{"formula": "ErBi2O4I", "sg": "P4/mmm, no. 123", "xc": "r2SCAN meta-GGA", "phonon entropy at 50 K [J/(mol K)]": 32.0, "phonon entropy at 100 K [J/(mol K)]": 85.6, "phonon entropy at 200 K [J/(mol K)]": 171.2, "phonon entropy at 298 K [J/(mol K)]": 236.0, "phonon entropy at 600 K [J/(mol K)]": 364.0, "phonon entropy at 1000 K [J/(mol K)]": 463.2}
{"formula": "SrCaSn2O6", "sg": "Pmc21, no. 26", "xc": "r2SCAN meta-GGA", "phonon entropy at 50 K [J/(mol K)]": 11, "phonon entropy at 100 K [J/(mol K)]": 50, "phonon entropy at 200 K [J/(mol K)]": 137, "phonon entropy at 298 K [J/(mol K)]": 210, "phonon entropy at 600 K [J/(mol K)]": 363, "phonon entropy at 1000 K [J/(mol K)]": 486}
{"formula": "HgSbP", "sg": "P3m1, no. 156", "xc": "r²SCAN+rVV10", "phonon entropy at 50 K [J/(mol K)]": 27.9, "phonon entropy at 100 K [J/(mol K)]": 60.6, "phonon entropy at 200 K [J/(mol K)]": 104.7, "phonon entropy at 298 K [J/(mol K)]": 132.9, "phonon entropy at 600 K [J/(mol K)]": 183.9, "phonon entropy at 1000 K [J/(mol K)]": 222.0}
{"formula": "K2ZnSiSe4", "sg": "Fddd, no. 70", "xc": "r²SCAN+rVV10", "phonon entropy at 50 K [J/(mol K)]": 57.6, "phonon entropy at 100 K [J/(mol K)]": 136.8, "phonon entropy at 200 K [J/(mol K)]": 247.2, "phonon entropy at 298 K [J/(mol K)]": 319.2, "phonon entropy at 600 K [J/(mol K)]": 454.4, "phonon entropy at 1000 K [J/(mol K)]": 555.2}
{"formula": "Mn4Al13Si4", "sg": "F-43m, no. 216", "xc": "r2SCAN meta-GGA", "phonon entropy at 50 K [J/(mol K)]": 17, "phonon entropy at 100 K [J/(mol K)]": 103, "phonon entropy at 200 K [J/(mol K)]": 313, "phonon entropy at 298 K [J/(mol K)]": 483, "phonon entropy at 600 K [J/(mol K)]": 823, "phonon entropy at 1000 K [J/(mol K)]": 1084}
{"formula": "Mg2(BO3)F", "sg": "Pnma, no. 62", "xc": "r2SCAN meta-GGA", "phonon entropy at 50 K [J/(mol K)]": 2.1, "phonon entropy at 100 K [J/(mol K)]": 15.4, "phonon entropy at 200 K [J/(mol K)]": 58.1, "phonon entropy at 298 K [J/(mol K)]": 98.7, "phonon entropy at 600 K [J/(mol K)]": 193.9, "phonon entropy at 1000 K [J/(mol K)]": 275.1}
{"formula": "hexagonal perovskite Ba3NiIr2O9", "xc": "r²SCAN+U", "phonon entropy at 50 K [J/(mol K)]": 36, "phonon entropy at 100 K [J/(mol K)]": 118, "phonon entropy at 200 K [J/(mol K)]": 267, "phonon entropy at 298 K [J/(mol K)]": 381, "phonon entropy at 600 K [J/(mol K)]": 616, "phonon entropy at 1000 K [J/(mol K)]": 802}
{"formula": "VMoO2", "sg": "Pc, no. 7", "xc": "r²SCAN+U", "phonon entropy at 50 K [J/(mol K)]": 4.4, "phonon entropy at 100 K [J/(mol K)]": 19.2, "phonon entropy at 200 K [J/(mol K)]": 52.0, "phonon entropy at 298 K [J/(mol K)]": 80.4, "phonon entropy at 600 K [J/(mol K)]": 141.6, "phonon entropy at 1000 K [J/(mol K)]": 190.4}